LaRhGe (space group #12), (110) facet, 8.2 Å thin film
functional: WC
remark: doubtful: it includes the strain energy of another functional's geometry
surface formation energy: 1.6 J/m2

Zr$_{6}$Fe$_{2}$In (space group #71)
functional: DFT-r2SCAN
calculated band-gap energy: 0.0 eV

C$_{13}$H$_{10}$BrNO (space group #4)
functional: r2SCAN+rVV10
oxygen electric field gradient (V$_{zz}$): 13.3 ×10²¹ V/m²
asymmetry parameter of the electric field gradient at O: 0.45
unsigned quadrupole coupling constant (QCC) of O: 8.22 MHz
highest pure quadrupole resonance frequency of oxygen: 2.38 MHz
nitrogen electric field gradient (V$_{zz}$): -7.61 ×10²¹ V/m²
asymmetry parameter of the electric field gradient at N: 0.07

Y$_{3}$Hg$_{2}$Ga (space group #123), in the Y$_{3}$Au$_{2}$Ga lattice
functional: HSE12s
calculated band-gap energy: 0.0 eV

NiZrSnS$_{3}$ (space group #63)
functional: r2SCAN+rVV10
CIE 1976 lightness: 72
CIELAB a*: 2
CIELAB b*: 2
chroma (C*$_{ab}$): 3

zirconium diboride/boron phosphide (001) Schottky contact
functional: r2SCAN with HSE06 band edges
remark: this method failed a lab check: a barrier's change between two contacts on one III–V crystal; this method failed a lab check: a barrier's change between two nitrides or other such compounds on Si or Ge
electron barrier height: 1.03 eV
hole barrier height: 0.918 eV

Mn$_{2}$GaN (space group #194), double counting: following, bands: r2scan, kelvin: 600
functional: r2SCAN+DMFT at 600 K, paramagnetic
charge gap of the paramagnetic DMFT solution: 0.0 eV
long-time μ$_{loc}$ (DMFT): 2.85 μB
DMFT instantaneous local magnetic moment: 3.25 μB

MgZn$_{2}$S$_{2}$Te (space group #156)
functional: DFT-r2SCAN
electron effective mass: 0.20 m0

SrPd(IO$_{3}$)$_{4}$ (space group #1)
functional: DFT-r2SCAN
strontium electric field gradient (V$_{zz}$): 6.06 ×10²¹ V/m²
asymmetry parameter of the electric field gradient at Sr: 0.70
unsigned quadrupole coupling constant (QCC) of Sr: 44.7 MHz
highest pure quadrupole resonance frequency of strontium: 7.14 MHz

MgLaPd$_{2}$Ge$_{2}$, (10$\bar{1}$0) thin film, around 8 Å in thickness, indices relative to the ordered structure's axes
functional: DFT-r2SCAN
electron work function: 4.5 eV

SrAg$_{2}$SnS$_{3}$Se (space group #3)
functional: DFT-r2SCAN
average volume per atom: 25 Å3/atom

Cd$_{6}$Si$_{6}$O$_{17}$(OH)$_{2}$ (space group #2)
functional: DFT-r2SCAN
formation energy per atom: -2.2 eV per atom

Fe$_{3}$CoGa (space group #166), double counting: fixed, bands: r2scan, kelvin: 600
functional: r2SCAN+DMFT at 600 K with a fixed double counting, paramagnetic
charge gap of the paramagnetic DMFT solution: 0.0 eV
long-time μ$_{loc}$ (DMFT): 2.53 μB
largest instantaneous local magnetic moment along one axis from DMFT: 2.75 μB

BaW$_{2}$P$_{2}$Se$_{2}$ (space group #25)
functional: HSE06 with spin-orbit coupling
calculated band-gap energy: 0.9 eV

YCo$_{2}$Ag (space group #123)
functional: DFT-PBEsol
net spin moment: 0.4 μ_B/atom

cadmium oxide (100) with a ScAlN$_{2}$(010) [wurtzite (10-10)] overlayer
functional: r2SCAN+rVV10 with HSE06 band edges
valence band discontinuity ΔE$_{v}$ (positive if higher in ScAlN$_{2}$): 1.01 eV
conduction band discontinuity ΔE$_{c}$ (positive if higher in ScAlN$_{2}$): 4.34 eV

Ba$_{2}$AgSn$_{3}$ (space group #69)
functional: DFT-r2SCAN
modulus of elasticity in shear: 25.2 GPa
modulus of elasticity in tension: 62.2 GPa
ν: 0.24
mass per unit volume: 5.99 g/cm^3
bulk modulus (K): 36.9 GPa
universal elastic anisotropy index: 0.36

InAlB2P4 (space group Pm)
functional: DFT-PBEsol
lowest zone-center optical phonon frequency (negative if imaginary): 39.62 cm^-1

Ba$_{3}$InSn$_{2}$O$_{9}$ (space group #164)
functional: DFT-r2SCAN
avg. Bader charge (Ba): 1.59 e
avg. Bader charge (In): 2.01 e
avg. Bader charge (Sn): 2.58 e
avg. Bader charge (O): -1.33 e

ScZr$_{5}$In$_{2}$ (space group #55)
functional: DFT-r2SCAN
average volume per atom: 22 Å3/atom

NaPTeO$_{5}$ (space group #2), (10$\bar{1}$) facet, top layer Na, then O
functional: DFT-r2SCAN
surface formation energy: 0.4 J/m2

BiCu3O2(SeO3)2Br (space group Pmmn)
functional: r2SCAN+U+rVV10
avg. Bader charge (Bi): 2.09 e
avg. Bader charge (Cu): 1.21 e
avg. Bader charge (Se): 2.08 e
avg. Bader charge (Br): -0.70 e
avg. Bader charge (O): -1.15 e

BaSrTe2 (space group P4/mmm), (110) surface, 6.8 Å film
functional: DFT (LDA)
calculated band-gap energy: 1.8 eV

Ru(HF$_{2}$)F$_{3}$ (space group #15)
functional: r2SCAN+rVV10
calculated band-gap energy: 1.5 eV